Crystal & Method & Minimum atom–atom distance between film and substrate [Å] & Interface dipole (ID) [eV] \\
\hline
Cmcm VB(010) on R-3 Y6WO12(11-20) & r²SCAN+rVV10 & 1.80 & 3.13 \\